molybdenum arsenide Mo3As in Pm-3n, No. 223, slab: large / RPBE (remark: −1.15 eV on another face) / adsorption energy of O by RPBE: -0.91 eV